Simulation summary

compound  space group  theory  remark  result
lead(IV) sulfide  Pa-3  r2SCAN with spin–orbit coupling  The undoped crystal's own electrons and holes change the coefficient by 10 μV/K or more up to 10¹⁹ per cm³ at 900 K, and the second set's often at heavier doping and lower temperature too. Those values hang on the gap, and on giving electrons and holes the same relaxation time. r2SCAN usually makes a gap too narrow. HSE06 gives these bands a gap of 1.00 eV  thermopower S (undoped, T = 600 K) 429 μV/K; thermopower S (undoped, T = 900 K) 321 μV/K
scandium(III) selenide  Fddd  r2SCAN with spin–orbit coupling  The undoped crystal's own electrons and holes change the coefficient by 10 μV/K or more up to 10¹⁸ per cm³ at 900 K, and the second set's often at heavier doping and lower temperature too. Those values hang on the gap, and on giving electrons and holes the same relaxation time. r2SCAN usually makes a gap too narrow. HSE06 gives these bands a gap of 1.30 eV  undoped a-axis Seebeck coefficient at 600 K -91 μV/K; undoped a-axis Seebeck coefficient at 900 K -91 μV/K; Sb (undoped, 600 K) -62 μV/K; Sb (undoped, 900 K) -49 μV/K
palladium disulfide  C2/m  r2SCAN with spin–orbit coupling  The undoped crystal's own electrons and holes change the coefficient by 10 μV/K or more up to 10¹⁹ per cm³ at 300 K, up to 10²⁰ at 600 K and up to 10²⁰ at 900 K, and the second set's often at heavier doping and lower temperature too. Those values, of which some even have their sign reversed, hang on the gap, and on giving electrons and holes the same relaxation time. r2SCAN usually makes a gap too narrow. HSE06 gives these bands a gap of 0.84 eV  thermopower S at room temperature (undoped, direction of third-highest electrical conductivity) 194 μV/K; thermopower S at 600 K (undoped, direction of third-highest electrical conductivity) 201 μV/K; thermopower S at 900 K (undoped, direction of third-highest electrical conductivity) 185 μV/K
Pd2As  Cmc21  HSE06 with spin–orbit coupling  -  thermopower S (undoped, T = 300 K) -6 μV/K; thermopower S (undoped, T = 600 K) -4 μV/K; thermopower S (undoped, T = 900 K) 0 μV/K
MgHgS2  P3m1  HSE06 with spin–orbit coupling  -  undoped a-axis Seebeck coefficient at 900 K -564 μV/K; Seebeck tensor component Scc at 900 K without doping -936 μV/K
BaP4Te2  Pnma  r2SCAN with spin–orbit coupling  The undoped crystal's own electrons and holes change the coefficient by 10 μV/K or more up to 10¹⁸ per cm³ at 900 K, and the second set's often at heavier doping and lower temperature too. Those values hang on the gap, and on giving electrons and holes the same relaxation time. r2SCAN usually makes a gap too narrow. HSE06 gives these bands a gap of 1.64 eV  thermopower S (undoped, T = 900 K) -156 μV/K
molybdenum disulfide  P6_3/mmc  HSE06 with spin–orbit coupling  -  undoped a-axis Seebeck coefficient at 900 K -409 μV/K
CuSnSeF  P4/nmm  HSE06 with spin–orbit coupling  -  thermopower S (undoped, T = 600 K) -341 μV/K; thermopower S (undoped, T = 900 K) -221 μV/K
BaAu2Te2  I4_1/amd  r2SCAN with spin–orbit coupling  -  undoped a-axis Seebeck coefficient at 600 K -99 μV/K; undoped a-axis Seebeck coefficient at 900 K -82 μV/K; Seebeck tensor component Scc at 600 K without doping -739 μV/K; Seebeck tensor component Scc at 900 K without doping -580 μV/K
LaPdScTe3  P2_1/m  r2SCAN with spin–orbit coupling  The undoped crystal's own electrons and holes change the coefficient by 10 μV/K or more up to 10²⁰ per cm³ at 300 K, up to 10²⁰ at 600 K and up to 10²⁰ at 900 K, and the second set's often at heavier doping and lower temperature too. Those values, of which some even have their sign reversed, hang on the overlap, and on giving electrons and holes the same relaxation time. r2SCAN can close a real gap. HSE06 gives these bands no gap  thermopower S (undoped, T = 300 K) -3 μV/K; thermopower S (undoped, T = 600 K) -11 μV/K; thermopower S (undoped, T = 900 K) -25 μV/K
beta-gallium selenide  -  r2SCAN with spin–orbit coupling  -  thermopower S (undoped, T = 900 K) -138 μV/K
copper(I) phosphide  P6_3cm  r2SCAN with spin–orbit coupling  The undoped crystal's own electrons and holes change the coefficient by 10 μV/K or more up to 10²¹ per cm³ at 300 K, up to 10²¹ at 600 K and up to 10²¹ at 900 K, and the second set's often at heavier doping and lower temperature too. Those values hang on the overlap, and on giving electrons and holes the same relaxation time. r2SCAN can close a real gap  undoped a-axis Seebeck coefficient at room temperature 47 μV/K; undoped a-axis Seebeck coefficient at 600 K 60 μV/K; undoped a-axis Seebeck coefficient at 900 K 57 μV/K; Seebeck tensor component Scc at room temperature without doping 12 μV/K; Seebeck tensor component Scc at 600 K without doping 5 μV/K; Seebeck tensor component Scc at 900 K without doping -16 μV/K
CoSc7Br12  R-3  r2SCAN with spin–orbit coupling  The undoped crystal's own electrons and holes change the coefficient by 10 μV/K or more up to 10¹⁹ per cm³ at 300 K, up to 10²¹ at 600 K and up to 10²¹ at 900 K, and the second set's often at heavier doping and lower temperature too. Those values hang on the gap, and on giving electrons and holes the same relaxation time. r2SCAN usually makes a gap too narrow. HSE06 gives these bands a gap of 0.64 eV  undoped a-axis Seebeck coefficient at room temperature 275 μV/K; undoped a-axis Seebeck coefficient at 600 K 204 μV/K; undoped a-axis Seebeck coefficient at 900 K 175 μV/K; Seebeck tensor component Scc at room temperature without doping 136 μV/K; Seebeck tensor component Scc at 600 K without doping 87 μV/K; Seebeck tensor component Scc at 900 K without doping 58 μV/K
Rb2TeSe2  Cmc2_1  HSE06 with spin–orbit coupling  -  undoped a-axis Seebeck coefficient at 900 K -670 μV/K; Sb (undoped, 900 K) 848 μV/K; Seebeck tensor component Scc at 900 K without doping -535 μV/K
Ag2MgSiSe4  I-42m  r2SCAN with spin–orbit coupling  -  undoped a-axis Seebeck coefficient at 900 K -496 μV/K; Seebeck tensor component Scc at 900 K without doping -616 μV/K
K2CdPb  Cmcm  HSE06 with spin–orbit coupling  -  undoped a-axis Seebeck coefficient at room temperature 24 μV/K; undoped a-axis Seebeck coefficient at 600 K 46 μV/K; undoped a-axis Seebeck coefficient at 900 K 62 μV/K; Sb (undoped, 300 K) 415 μV/K; Sb (undoped, 600 K) 221 μV/K; Sb (undoped, 900 K) 176 μV/K
Ag2GaAlO4  I-4  r2SCAN with spin–orbit coupling  The undoped crystal's own electrons and holes change the coefficient by 10 μV/K or more up to 10¹⁸ per cm³ at 600 K and up to 10¹⁹ at 900 K, and the second set's often at heavier doping and lower temperature too. Those values, of which some even have their sign reversed, hang on the gap, and on giving electrons and holes the same relaxation time. r2SCAN usually makes a gap too narrow. HSE06 gives these bands a gap of 1.95 eV  thermopower S (undoped, T = 600 K) -546 μV/K; thermopower S (undoped, T = 900 K) -374 μV/K
SmH3  P-3c1  HSE  -  undoped a-axis Seebeck coefficient at room temperature 58 μV/K; undoped a-axis Seebeck coefficient at 600 K 32 μV/K; undoped a-axis Seebeck coefficient at 900 K 22 μV/K; Seebeck tensor component Scc at room temperature without doping 182 μV/K; Seebeck tensor component Scc at 600 K without doping 106 μV/K; Seebeck tensor component Scc at 900 K without doping 79 μV/K
KAuTe  P6_3/mmc  r2SCAN with spin–orbit coupling  The undoped crystal's own electrons and holes change the coefficient by 10 μV/K or more up to 10²⁰ per cm³ at 300 K, up to 10²⁰ at 600 K and up to 10²⁰ at 900 K, and the second set's often at heavier doping and lower temperature too. Those values, of which some even have their sign reversed, hang on the overlap, and on giving electrons and holes the same relaxation time. r2SCAN can close a real gap  undoped a-axis Seebeck coefficient at room temperature -52 μV/K; undoped a-axis Seebeck coefficient at 600 K -65 μV/K; undoped a-axis Seebeck coefficient at 900 K -61 μV/K; Seebeck tensor component Scc at room temperature without doping 99 μV/K; Seebeck tensor component Scc at 600 K without doping 109 μV/K; Seebeck tensor component Scc at 900 K without doping 118 μV/K
rubidium hexaiodotellurate  Fm-3m  HSE06 with spin–orbit coupling  -  thermopower S (undoped, T = 900 K) -650 μV/K
beta-magnesium silver antimonide  -  r2SCAN with spin–orbit coupling  The undoped crystal's own electrons and holes change the coefficient by 10 μV/K or more up to 10²¹ per cm³ at 300 K, up to 10²¹ at 600 K and up to 10²¹ at 900 K, and the second set's often at heavier doping and lower temperature too. Those values hang on the overlap, and on giving electrons and holes the same relaxation time. r2SCAN can close a real gap. HSE06 gives these bands no gap  undoped a-axis Seebeck coefficient at room temperature 11 μV/K; undoped a-axis Seebeck coefficient at 600 K 20 μV/K; undoped a-axis Seebeck coefficient at 900 K 25 μV/K; Seebeck tensor component Scc at room temperature without doping -2 μV/K; Seebeck tensor component Scc at 600 K without doping -6 μV/K; Seebeck tensor component Scc at 900 K without doping -11 μV/K
covellite CuS  P63/mmc  r2SCAN with spin–orbit coupling  The undoped crystal's own electrons and holes change the coefficient by 10 μV/K or more up to 10²¹ per cm³ at 300 K, up to 10²¹ at 600 K and up to 10²¹ at 900 K, and the second set's often at heavier doping and lower temperature too. Those values hang on the overlap, and on giving electrons and holes the same relaxation time. r2SCAN can close a real gap. HSE06 gives these bands no gap  thermopower S (undoped, T = 300 K) 8 μV/K; thermopower S (undoped, T = 600 K) 16 μV/K; thermopower S (undoped, T = 900 K) 24 μV/K
wurtzite indium nitride  P6_3mc  r2SCAN with spin–orbit coupling  The undoped crystal's own electrons and holes change the coefficient by 10 μV/K or more up to 10¹⁹ per cm³ at 300 K, up to 10²⁰ at 600 K and up to 10²⁰ at 900 K, and the second set's often at heavier doping and lower temperature too. Those values, of which some even have their sign reversed, hang on the gap, and on giving electrons and holes the same relaxation time. r2SCAN usually makes a gap too narrow. HSE06 gives these bands a gap of 0.68 eV  thermopower S (undoped, T = 300 K) -102 μV/K; thermopower S (undoped, T = 600 K) -89 μV/K; thermopower S (undoped, T = 900 K) -83 μV/K
TiFe  Pm-3m  HSE06 with spin–orbit coupling  -  thermopower S (undoped, T = 300 K) 2 μV/K; thermopower S (undoped, T = 600 K) 5 μV/K; thermopower S (undoped, T = 900 K) 10 μV/K
Al2SiO  I-42d  r2SCAN with spin–orbit coupling  The undoped crystal's own electrons and holes change the coefficient by 10 μV/K or more up to 10²⁰ per cm³ at 300 K, up to 10²¹ at 600 K and up to 10²¹ at 900 K, and the second set's often at heavier doping and lower temperature too. Those values hang on the overlap, and on giving electrons and holes the same relaxation time. r2SCAN can close a real gap. HSE06 gives these bands no gap  undoped a-axis Seebeck coefficient at room temperature 23 μV/K; undoped a-axis Seebeck coefficient at 600 K 33 μV/K; undoped a-axis Seebeck coefficient at 900 K 33 μV/K; Seebeck tensor component Scc at room temperature without doping 6 μV/K; Seebeck tensor component Scc at 600 K without doping 8 μV/K; Seebeck tensor component Scc at 900 K without doping 12 μV/K
CuSi2P3  Imm2  HSE06 with spin–orbit coupling  -  undoped a-axis Seebeck coefficient at room temperature -97 μV/K; undoped a-axis Seebeck coefficient at 600 K -59 μV/K; undoped a-axis Seebeck coefficient at 900 K -49 μV/K; Sb (undoped, 300 K) -318 μV/K; Sb (undoped, 600 K) -219 μV/K; Sb (undoped, 900 K) -207 μV/K
RbAuTe  Pmma  HSE06 with spin–orbit coupling  -  thermopower S (undoped, T = 900 K) -220 μV/K
VN  I41md  HSE06 with spin–orbit coupling  -  undoped a-axis Seebeck coefficient at room temperature 374 μV/K; undoped a-axis Seebeck coefficient at 600 K 198 μV/K; undoped a-axis Seebeck coefficient at 900 K 136 μV/K; Seebeck tensor component Scc at room temperature without doping 91 μV/K; Seebeck tensor component Scc at 600 K without doping 39 μV/K; Seebeck tensor component Scc at 900 K without doping 35 μV/K
NaCuTiS3  Pnma  r2SCAN with spin–orbit coupling  The undoped crystal's own electrons and holes change the coefficient by 10 μV/K or more up to 10¹⁸ per cm³ at 300 K, up to 10²⁰ at 600 K and up to 10²⁰ at 900 K, and the second set's often at heavier doping and lower temperature too. Those values hang on the gap, and on giving electrons and holes the same relaxation time. r2SCAN usually makes a gap too narrow. HSE06 gives these bands a gap of 0.96 eV  Seebeck tensor component Scc at room temperature without doping 509 μV/K; Seebeck tensor component Scc at 600 K without doping 292 μV/K; Seebeck tensor component Scc at 900 K without doping 225 μV/K
BaAu2GeSeS3  P1  r2SCAN with spin–orbit coupling  The undoped crystal's own electrons and holes change the coefficient by 10 μV/K or more up to 10¹⁸ per cm³ at 900 K, and the second set's often at heavier doping and lower temperature too. Those values hang on the gap, and on giving electrons and holes the same relaxation time. r2SCAN usually makes a gap too narrow. HSE06 gives these bands a gap of 1.44 eV  thermopower S (undoped, T = 600 K) -182 μV/K; thermopower S (undoped, T = 900 K) -113 μV/K
Ba2Cu2TeSF2  P4mm  r2SCAN with spin–orbit coupling  -  thermopower S (undoped, T = 900 K) -355 μV/K
magnesium heptaboride  Imma  r2SCAN with spin–orbit coupling  -  thermopower S (undoped, T = 900 K) -328 μV/K